According to vdW-DF3-opt2, vacancy-ordered double perovskite Cs2TeBr6 has a volume of the unit cell of 1272 Å³ and a number of atoms in the cell of 36.

According to r2SCAN, Sc5CN4 (I4/m) has a volume of the unit cell of 232.8 Å³, a number of formula units Z of 2 and a volume per atom of 11.64 Å³.

At the r2SCAN level, YNi4Pd8 (I4/mmm, #139) shows a volume of the unit cell of 381.2 Å³ and a number of atoms in the cell of 26.

At the r2SCAN level, Ti2WRe (Fm-3m, #225) shows a volume of the unit cell of 245.8 Å³ and a number of atoms in the cell of 16.

At the PBEsol level, MoCu (Amm2) shows a volume of the unit cell of 216.3 Å³, a number of formula units Z of 8 and a volume per atom of 13.52 Å³.

At the HSE06 level, CoS (F-43m, #216) shows a volume of the unit cell (Z = 4) of 117.3 Å³.

At the PET-MAD-S 1.6 (machine-learned potential) level, Pd5Si (Cmmm, #65) shows a volume of the unit cell (12 atoms) of 177.7 Å³ and a volume per atom of 14.81 Å³.

According to optPBE-vdW, LiLaO2 (R-3m, #166) has a volume of the unit cell (hexagonal axes) of 217.8 Å³, a number of formula units Z of 3 and a volume per atom of 18.15 Å³.

At the PBEsol level, YSc4In2N7 (Cm) shows a volume of the unit cell (Z = 2) of 337.2 Å³ and a volume per atom of 12.04 Å³.

According to SCAN+rVV10, LaMnAl6 (P4/mmm, #123) has a volume of the unit cell (8 atoms) of 155.1 Å³.

At the r2SCAN level, rock-salt YbAs shows a volume of the unit cell (8 atoms) of 192.4 Å³.

At the r2SCAN+rVV10 level, CaZnSnP2 (P63mc) shows a volume of the unit cell of 225.7 Å³ and a number of formula units Z of 2.

According to r2SCAN+U, CuFeO2 (I213, #199) has a volume of the unit cell (Z = 24) of 1450 Å³ and a volume per atom of 15.10 Å³.

According to MACE-MPA-0 (machine-learned potential), VWFe (P4/nmm, #129) has a volume of the unit cell (6 atoms) of 82.72 Å³.

According to HSE06, K2TeBrCl5 (I4mm, #107) has a volume of the unit cell (18 atoms) of 565.2 Å³.

At the r2SCAN level, BaAu8Bi3 (P3m1) shows a volume of the unit cell of 271.9 Å³ and a number of atoms in the cell of 12.

At the MACE-MPA-0 (machine-learned potential) level, MgSiP2 (R-3m) shows a volume of the unit cell (hexagonal axes, Z = 3) of 199.0 Å³.

According to PET-OMat-S (machine-learned potential), cubic TlBr (Pm-3m, #221) has a volume of the unit cell (2 atoms) of 66.55 Å³.

According to SevenNet-0 (machine-learned potential), GeSiO4 (C2/m) has a volume of the unit cell of 234.8 Å³ and a number of formula units Z of 4.

According to BEEF-vdW, AuSbS2 (Pnma, #62) has a volume of the unit cell of 418.7 Å³ and a number of formula units Z of 4.

At the PET-OMat-S (machine-learned potential) level, CdO (F-43m, #216) shows a volume of the unit cell of 136.7 Å³ and a number of atoms in the cell of 8.

At the PBE+D3(BJ) level, NbS2Cl2 (C2/m, #12) shows a volume of the unit cell (20 atoms) of 420.9 Å³.

At the r2SCAN level, AgAsS2 (C2/c, #15) shows a volume of the unit cell of 728.6 Å³ and a number of atoms in the cell of 32.

According to r2SCAN, Sc4Se5S (Pm, #6) has a volume of the unit cell of 243.0 Å³ and a number of formula units Z of 1.

According to SCAN+rVV10, Pb2SeBr2 (R-3m, #166) has a volume of the unit cell (hexagonal axes, 15 atoms) of 487.4 Å³.

At the r2SCAN level, BaNbO2N (Pmc21, #26) shows a volume of the unit cell (Z = 2) of 144.5 Å³ and a volume per atom of 14.45 Å³.

According to HSE06, CuAgSb2S4 (Pmn21, #31) has a volume of the unit cell (16 atoms) of 359.3 Å³.

At the HSE06 level, CaO2 (C2/c, #15) shows a volume of the unit cell of 148.7 Å³, a number of atoms in the cell of 12 and a volume per atom of 12.39 Å³.

According to PBEsol, ZnTe (F-43m, #216) has a volume of the unit cell (Z = 4) of 223.4 Å³.

At the LDA level, CuSiAsS (R3m, #160) shows a volume of the unit cell (hexagonal axes, Z = 3) of 218.1 Å³.

According to rigid-ion Morse (force field), Li2SiGeO5 (Cc, #9) has a volume of the unit cell (Z = 4) of 445.8 Å³.

According to rev-vdW-DF2, NaSrZnBi (F-43m) has a volume of the unit cell (Z = 4) of 470.8 Å³.